Simulation summary

We ran r2SCAN+U on triclinic ZnCo2SbO6 (space group #1) (temp. 300 K) and found that its phonon frequency below which 50% of the heat is carried is 65 cm-1 and its phonon frequency below which 90% of the heat is carried is 156 cm-1.
When tetragonal Ga2SnTe (space group #122) (temp. 600 K) is calculated with r2SCAN+rVV10, the phonon frequency below which 50% of the heat is carried is 28 cm-1 and the phonon frequency below which 90% of the heat is carried is 80 cm-1.
When trigonal ZnCoTeO6 (space group #163) (temp. 600 K) is calculated with r2SCAN+U, the phonon frequency below which 50% of the heat is carried is 73 cm-1 and the phonon frequency below which 90% of the heat is carried is 264 cm-1.
When tetragonal Sr2HfO4 (space group #138) (temp. 300 K) is calculated with r2SCAN meta-GGA, the phonon frequency below which 50% of the heat is carried is 58 cm-1 and the phonon frequency below which 90% of the heat is carried is 316 cm-1.